HSE06 gives ScTiFe2C [P4/mmm] (on the lattice of ScMnFe2C) a calculated band gap of 0.00 eV.
r2SCAN gives Zr3MnIr2 [No. 123] a plasma frequency of 4.13 eV, a rms Fermi velocity of 4.50 ×10⁵ m/s, a resistivity times mean free path of 13.9 ×10⁻¹⁶ Ω m², a lowest plasma frequency of 1.37 eV, a highest plasma frequency of 4.97 eV and a resistivity times mean free path along best axis of 9.78 ×10⁻¹⁶ Ω m².
r2SCAN gives Ba8In3Ga2 [No. 65] a plasma frequency of 1.56 eV, a rms Fermi velocity of 2.30 ×10⁵ m/s, a resistivity times mean free path of 49.6 ×10⁻¹⁶ Ω m², a lowest plasma frequency of 1.54 eV, a highest plasma frequency of 1.62 eV and a resistivity times mean free path along best axis of 44.2 ×10⁻¹⁶ Ω m².
r2SCAN predicts that Y(CN2)F [Cmcm] (remark: without LO-TO splitting) has a highest zone-center phonon of 2100 cm-1.